First-principles data

Calculations on BaAsN [C2/m] with r²SCAN+rVV10 yield a bare conduction-electron plasma energy E$_p$ of 1.60 eV, a lowest of the three principal unscreened plasma energies of 1.53 eV, a lowest-energy plasmon of 6.22 eV, a solar absorptivity of the opaque material of 74 %, a light transmittance τ$_v$ of a 10 nm layer of 74 % and a width of the hyperbolic frequency range of 0.00 eV.
With r²SCAN+rVV10, we obtain for Sr2TlN [Cmcm] a bare conduction-electron plasma energy E$_p$ of 2.75 eV, a lowest of the three principal unscreened plasma energies of 0.82 eV, a lowest-energy plasmon of 9.42 eV, a solar absorptivity of the opaque material of 53 %, a light transmittance τ$_v$ of a 10 nm layer of 48 % and a width of the hyperbolic frequency range of 1.56 eV.